Simulation summary

- Al₅PAs₃Sb in Cm, monoclinic: PET-OMAD-S (machine-learned potential) volume of the unit cell 469.1 Å³, number of atoms in the cell 20
- CuNiTi₂ in Pmm2, orthorhombic: r²SCAN unit-cell volume 54.64 Å³, number of atoms in the cell 4
- Co₅Ir₅Ru₂ in P3m1, trigonal: r²SCAN (remark: doubtful) unit cell volume 155.2 Å³, number of atoms in the cell 12
- cubic niobium mononitride: r²SCAN cell volume V 85.60 Å³, number of atoms in the cell 8